Formula	Space group	Functional	Result
CoAg5	#123	r2SCAN meta-GGA	volume of the unit cell (Z = 1) 98.03 Å³
Al4CoAg3	#123	TM	cell volume V (Z = 1) 118.5 Å³
GaZnPO	#29	SevenNet-l3i5 (machine-learned potential)	unit cell volume (Z = 4) 258.1 Å³; volume per atom 16.13 Å³
stannite ZnCu2GeSe4	#121	PET-OMat-S (machine-learned potential)	unit cell volume (Z = 2) 360.7 Å³; volume per atom 22.54 Å³
ZnLiKTe2	#156	PET-OMAD-S+D3(BJ) (machine-learned potential)	volume of the conventional unit cell 133.7 Å³; number of formula units Z 1; volume per atom 26.73 Å³
CsIrS2	P63/mmc	B3LYP	cell volume 188.3 Å³; number of atoms in the cell 8; volume per atom 23.53 Å³
TiCrO3	#2	r2SCAN+U	volume of the conventional unit cell 102.5 Å³; number of atoms in the cell 10; volume per atom 10.25 Å³
AlLi2Ge3	#115	r2SCAN meta-GGA	unit-cell volume (Z = 1) 111.0 Å³; volume per atom 18.50 Å³